According to DFT-r2SCAN, Zr₆₈Si₃₂ glass (at.%) (remark: a learned potential made the glass) has a vibrational entropy at 300 K of 3.80 k_B per atom and a zero-point energy per atom of 35.3 meV per atom.

At the DFT-r2SCAN level, La₂Ni₃RhSb₄ in P4̄m2, no. 115 shows an energy above the convex hull of 14 meV per atom, a cohesive energy per atom of 4.52 eV/atom, a density of states at the Fermi level of 0.50 per eV per atom, a band value of the electronic specific heat coefficient of 11.8 mJ/(mol K²), a ρ of 8.39 g/cm3 and a formation enthalpy with spin-orbit coupling of -0.775 eV/atom.

Experiment gives AgBr (Fm-3m) a heat capacity of 52.38 J/(mol K) (cubic). At the DFT-r2SCAN level, rock-salt AgBr in Fm-3m shows a heat capacity at constant volume (50 K) of 34.0 J/(mol K), a heat capacity at constant volume (100 K) of 44.8 J/(mol K), a heat capacity at constant volume (200 K) of 48.4 J/(mol K), a heat capacity at constant volume (298 K) of 49.2 J/(mol K), a heat capacity at constant volume (600 K) of 49.8 J/(mol K) and a heat capacity at constant volume (1000 K) of 49.8 J/(mol K).

According to DFT-r2SCAN, CuHfPSi in P4/nmm, no. 129 has an energy above the convex hull of 35 meV per atom, a cohesive energy per atom of 5.29 eV/atom, a density of states at the Fermi level of 0.14 per eV per atom, a band value of the electronic specific heat coefficient of 1.36 mJ/(mol K²), a ρ of 8.39 g/cm3 and a formation enthalpy with spin-orbit coupling of -0.706 eV/atom.

According to r2SCAN+rVV10, CaLa₂N in R3m, no. 160 has an energy above the convex hull of 40 meV per atom, a cohesive energy per atom of 4.64 eV/atom, a density of states at the Fermi level of 0.30 per eV per atom, a band value of the electronic specific heat coefficient of 2.84 mJ/(mol K²) and a ρ of 4.61 g/cm3.

According to DFT-r2SCAN, BMnZn in Cmcm, no. 63 has an energy above the convex hull of 93 meV per atom, a cohesive energy per atom of 3.85 eV/atom, a density of states at the Fermi level of 0.35 per eV per atom, a band value of the electronic specific heat coefficient of 2.46 mJ/(mol K²) and a ρ of 6.86 g/cm3.

At the DFT-r2SCAN level, O₄Pt₃Sr in Pm3̄n, no. 223 shows an energy above the convex hull of 54 meV per atom, a cohesive energy per atom of 4.99 eV/atom, a density of states at the Fermi level of 0.13 per eV per atom, a band value of the electronic specific heat coefficient of 2.56 mJ/(mol K²), a ρ of 12.08 g/cm3 and a formation enthalpy with spin-orbit coupling of -1.205 eV/atom.

According to DFT-r2SCAN, Ge₂Hf₂Sc in P4/mbm, no. 127 has an energy above the convex hull of 73 meV per atom, a cohesive energy per atom of 5.64 eV/atom, a density of states at the Fermi level of 0.58 per eV per atom, a band value of the electronic specific heat coefficient of 6.90 mJ/(mol K²), a ρ of 9.55 g/cm3 and a formation enthalpy with spin-orbit coupling of -0.743 eV/atom.

At the PET-OMAD-S (machine-learned potential) level, monoclinic ruthenium tetraphosphide (RuP4) shows a lowest optical phonon frequency at Γ (imaginary shown as negative) of 178.3 1/cm, a directionally averaged linear coefficient of thermal expansion (CTE) at room temperature of 5.830 ppm/K, a heat-capacity-weighted average of the mode Grüneisen parameters at room temperature of 1.171, a C_P(T = 300 K) of 102.50 J/(mol K) and a standard entropy at 298.15 K of 96.15 J/(mol K).

According to PBEsol+DMFT, the (11-20) surface of V4AuAsN2 in P-6m2 (4.5 Å film) has an electronic specific heat coefficient of 25.056 mJ/(mol K²).

At the DFT-r2SCAN level, Ir₃LiO₈ in P2₁/c, no. 14 shows an energy above the convex hull of 0.0 meV per atom, a cohesive energy per atom of 4.83 eV/atom, a density of states at the Fermi level of 0.39 per eV per atom, a band value of the electronic specific heat coefficient of 11.0 mJ/(mol K²), a ρ of 9.50 g/cm3 and a formation enthalpy with spin-orbit coupling of -1.055 eV/atom.

At the DFT-r2SCAN level, MgRu₅Sc₄ in P4/mmm, no. 123 shows an energy above the convex hull of 82 meV per atom, a cohesive energy per atom of 5.32 eV/atom, a density of states at the Fermi level of 0.91 per eV per atom, a band value of the electronic specific heat coefficient of 21.4 mJ/(mol K²) and a ρ of 7.34 g/cm3.

According to DFT-r2SCAN, Sc6Sn2Sb in P-62m has an energy above the convex hull of 58 meV per atom, a cohesive energy per atom of 4.38 eV/atom, a density of states at the Fermi level of 0.78 per eV per atom, a band value of the electronic specific heat coefficient of 16.65 mJ/(mol K²), a ρ of 4.86 g/cm3 and a formation enthalpy with spin-orbit coupling of -0.690 eV/atom.

At the DFT-r2SCAN level, CoSc₃Si₂ in Pnma, no. 62 shows an energy above the convex hull of 62 meV per atom, a cohesive energy per atom of 5.06 eV/atom, a density of states at the Fermi level of 0.48 per eV per atom, a band value of the electronic specific heat coefficient of 6.78 mJ/(mol K²) and a ρ of 3.90 g/cm3.

At the DFT-r2SCAN level, ordered Mg₀.₅Zn₁.₅Cu in P6₃/mmc, no. 194 shows an energy above the convex hull of 90 meV per atom, a cohesive energy per atom of 2.39 eV/atom, a density of states at the Fermi level of 0.22 per eV per atom, a band value of the electronic specific heat coefficient of 1.53 mJ/(mol K²) and a ρ of 6.89 g/cm3.

Experiment gives Cu2ZnSnSe4 (I-42m) a density of 5.67 g/cm³ (stannite, 298 K). Experiment gives Cu2ZnSnSe4 (I-4) a formation enthalpy of -391.91 kJ/mol (298 K, calorimetry from elements). At the DFT-r2SCAN level, Cu₂ZnSnSe₄ (CZTSe) in I4̄2m, no. 121 shows an energy above the convex hull of 9 meV per atom, a cohesive energy per atom of 3.30 eV/atom, a density of states at the Fermi level of 0.004 per eV per atom, a band value of the electronic specific heat coefficient of 0.072 mJ/(mol K²), a ρ of 5.63 g/cm3 and a formation enthalpy with spin-orbit coupling of -0.469 eV/atom.

According to DFT-r2SCAN, Ag₅Al₃ in C2/m, no. 12 has an energy above the convex hull of 19 meV per atom, a cohesive energy per atom of 3.17 eV/atom, a density of states at the Fermi level of 0.24 per eV per atom, a band value of the electronic specific heat coefficient of 4.56 mJ/(mol K²) and a ρ of 7.82 g/cm3.

According to DFT-r2SCAN, AlNaSe₂ in I4/mcm, no. 140 has a 50 K vibrational entropy of 22.0 J/(mol K), a 100 K vibrational entropy of 57.2 J/(mol K), a 200 K vibrational entropy of 109.6 J/(mol K), a 298 K vibrational entropy of 145.6 J/(mol K), a 600 K vibrational entropy of 212.4 J/(mol K) and a 1000 K vibrational entropy of 262.8 J/(mol K).

At the DFT-r2SCAN level, La3Ge2Si4 in C2/m shows an energy above the convex hull of 58 meV per atom, a cohesive energy per atom of 4.92 eV/atom, a density of states at the Fermi level of 0.55 per eV per atom, a band value of the electronic specific heat coefficient of 11.52 mJ/(mol K²) and a ρ of 5.51 g/cm3.

At the DFT-r2SCAN level, Ru₅Sc₂Si₂Zn in P4/mbm, no. 127 shows an energy above the convex hull of 28 meV per atom, a cohesive energy per atom of 5.64 eV/atom, a density of states at the Fermi level of 0.57 per eV per atom, a band value of the electronic specific heat coefficient of 13.4 mJ/(mol K²) and a ρ of 8.06 g/cm3.

At the PBEsol+DMFT level, Cu₄IrNi₅ in P4/mmm, no. 123 shows an electronic specific heat coefficient of 44.02 mJ/(mol K²).

At the DFT-r2SCAN level, NiPt₂V in P4/mmm, no. 123 shows an energy above the convex hull of 48 meV per atom, a cohesive energy per atom of 5.62 eV/atom, a density of states at the Fermi level of 0.88 per eV per atom, a band value of the electronic specific heat coefficient of 8.32 mJ/(mol K²), a ρ of 15.23 g/cm3 and a formation enthalpy with spin-orbit coupling of -0.443 eV/atom.

According to DFT-r2SCAN, CN₄Ti₈ in R3̄m, no. 166 has an energy above the convex hull of 31 meV per atom, a cohesive energy per atom of 6.40 eV/atom, a density of states at the Fermi level of 0.53 per eV per atom, a band value of the electronic specific heat coefficient of 16.1 mJ/(mol K²) and a ρ of 4.94 g/cm3.

At the PET-OMAD-S (machine-learned potential) level, PdPtS2 in I4122 shows a directionally averaged linear coefficient of thermal expansion (CTE) at room temperature of 8.951 ppm/K, a heat-capacity-weighted average of the mode Grüneisen parameters at room temperature of 1.437, a C_P(T = 300 K) of 88.64 J/(mol K) and a standard entropy at 298.15 K of 117.44 J/(mol K).

At the DFT-r2SCAN level, Na2CuMnS4 in C2 shows an energy above the convex hull of 116 meV per atom, a cohesive energy per atom of 3.43 eV/atom, a density of states at the Fermi level of 0.11 per eV per atom, a band value of the electronic specific heat coefficient of 2.08 mJ/(mol K²) and a ρ of 2.88 g/cm3.

According to DFT-r2SCAN, Nb₃Ni₂Pt₃ in Immm, no. 71 has an energy above the convex hull of 80 meV per atom, a cohesive energy per atom of 6.22 eV/atom, a density of states at the Fermi level of 0.86 per eV per atom, a band value of the electronic specific heat coefficient of 16.24 mJ/(mol K²), a ρ of 13.75 g/cm3 and a formation enthalpy with spin-orbit coupling of -0.506 eV/atom.

According to r2SCAN+rVV10, ordered Sr₀.₅Ca₀.₅Te₂ in P4/nbm, no. 125 has a heat capacity at constant volume (50 K) of 39.3 J/(mol K), a heat capacity at constant volume (100 K) of 61.2 J/(mol K), a heat capacity at constant volume (200 K) of 70.8 J/(mol K), a heat capacity at constant volume (298 K) of 72.9 J/(mol K), a heat capacity at constant volume (600 K) of 74.4 J/(mol K) and a heat capacity at constant volume (1000 K) of 74.7 J/(mol K).

At the PBEsol+DMFT level, NbPd₄Ti in Cmmm, no. 65 shows an electronic specific heat coefficient of 6.498 mJ/(mol K²).

According to PET-OMAD-S (machine-learned potential), Rb2HCl in P4/mmm has a directionally averaged linear coefficient of thermal expansion (CTE) at room temperature of 46.11 ppm/K, a heat-capacity-weighted average of the mode Grüneisen parameters at room temperature of 1.703, a C_P(T = 300 K) of 97.40 J/(mol K) and a standard entropy at 298.15 K of 166.48 J/(mol K).

At the r2SCAN+rVV10 level, InSe₃Y in P3m1, no. 156 shows a 50 K vibrational entropy of 30.0 J/(mol K), a 100 K vibrational entropy of 78.0 J/(mol K), a 200 K vibrational entropy of 149.5 J/(mol K), a 298 K vibrational entropy of 196.0 J/(mol K), a 600 K vibrational entropy of 281.0 J/(mol K) and a 1000 K vibrational entropy of 344.5 J/(mol K).

According to DFT-r2SCAN, Zr3NbC4 in R-3m has a heat capacity at constant volume (50 K) of 14.4 J/(mol K), a heat capacity at constant volume (100 K) of 54.4 J/(mol K), a heat capacity at constant volume (200 K) of 115.2 J/(mol K), a heat capacity at constant volume (298 K) of 149.6 J/(mol K), a heat capacity at constant volume (600 K) of 184.8 J/(mol K) and a heat capacity at constant volume (1000 K) of 193.6 J/(mol K).

According to PBEsol+DMFT, CoTa in P2₁/m, no. 11 has an electronic specific heat coefficient of 2.368 mJ/(mol K²).